Compound; Space group; Case; Method; Remark; Result
HfMoZrCN2; Cmcm; -; DFT (LDA); doubtful: it includes the strain energy of another functional's geometry; formation enthalpy -1.4 eV/atom
tetragonal Ru5TaZr4; #123; -; DFT (r2SCAN); -; bandgap calculated with spin–orbit coupling (SOC) 0.00 eV
orthorhombic NiY3Zn2; #62; -; DFT (r2SCAN); -; "unscreened plasma frequency 2.20 eV; root-mean-square Fermi velocity 2.57 ×10⁵ m/s; interconnect figure of merit ρλ 28.2 ×10⁻¹⁶ Ω m²; lowest free-carrier plasma energy 1.80 eV; ω_p,max 2.57 eV; electrical resistivity times electron mean free path (ρ·λ) for transport along the best axis 20.9 ×10⁻¹⁶ Ω m²"
monoclinic AgBaO6Se2; #15; -; DFT (r2SCAN); -; "shear modulus 14.5 GPa; modulus of elasticity in tension 38.7 GPa; lateral contraction ratio ν 0.33; crystal density 4.68 g/cc; bulk modulus (K) 27.8 GPa; A^U 3.5"
chalcopyrite magnesium germanium phosphide; -; O at the P position; r2SCAN with HSE06 band edges; -; photoluminescence linewidth at 300 K for recombination of a valence-band hole with the defect in charge state -1 0.38 eV
tetragonal CdMgSSe; #115; -; DFT-PBEsol; -; lowest zone-center optical phonon frequency (negative if imaginary) 42.93 cm⁻¹
beta-tellurium dioxide; -; conduction electrons; r2SCAN+SOC; -; "highest power factor normalised by the relaxation time at 300 K 6.9 ×10¹⁰ W/(m K² s); highest power factor normalised by the relaxation time at 600 K 20 ×10¹⁰ W/(m K² s); highest power factor normalised by the relaxation time at 900 K 35 ×10¹⁰ W/(m K² s)"
Mg2TaWO6; R3; -; hybrid DFT (HSE06); -; calculated E_g^dir 2.41 eV
Sr2AlS8O28; P21/c; -; DFT (r2SCAN); -; "Sr 4d contribution to N(E_F) in states per eV per Sr atom 0.007; Al 3p contribution to N(E_F) in states per eV per Al atom 0.00; S 3p contribution to N(E_F) in states per eV per S atom 0.001; O 2p contribution to N(E_F) in states per eV per O atom 0.30"
monoclinic GeNi4Si3; #11; at 600 K; DFT (r2SCAN); "metallic, and in good metals electrons carry most of the heat; by PBEsol, their part is 74 W/(m K) at 300 K; the lattice part leaves out scattering by electrons, so may be too high"; "lattice thermal conductivity along the a axis 4.2 W/(m·K); κ_ph ∥ b 3.7 W/(m·K); c-axis lattice thermal conductivity 3.9 W/(m·K)"
Y4BiN3; P63/mmc; -; DFT (r2SCAN); -; D(E_F) 0.28 per eV per atom
2D heterostructure PtSSe/Mo0.75W0.25S2; -; -; r2SCAN+rVV10; -; "binding energy E_b 16.1 meV Å⁻²; interlayer spacing 3.44 Å; interfacial dipole -0.0487 eV"
MgAgAs-type AuPbY; -; conduction electrons; r2SCAN+SOC; The undoped crystal's own electrons and holes change the coefficient by 10 μV/K or more up to 10²⁰ per cm³ at 300 K, up to 10²⁰ at 600 K and up to 10²⁰ at 900 K, and the second set's often at heavier doping and lower temperature too. Those values hang on the overlap, and on giving electrons and holes the same relaxation time. r2SCAN can close a real gap. HSE06 gives these bands no gap; "highest power factor normalised by the relaxation time at 300 K 12 ×10¹⁰ W/(m K² s); highest power factor normalised by the relaxation time at 600 K 39 ×10¹⁰ W/(m K² s); highest power factor normalised by the relaxation time at 900 K 77 ×10¹⁰ W/(m K² s)"
Ba2Cu4GaGe3; P-4m2; -; DFT (r2SCAN); -; formation enthalpy -0.3 eV/atom
monoclinic barium digermanate; #15; -; rigid-ion Morse (force field); -; lowest zone-center optical phonon frequency (negative if imaginary) 54.27 cm⁻¹
FePaSi2O8; I-4m2; -; r2SCAN+U; -; "average net Bader charge per Fe atom 2.05 e; average net Bader charge per Pa atom 3.13 e; average net Bader charge per Si atom 3.31 e; average net Bader charge per O atom -1.48 e"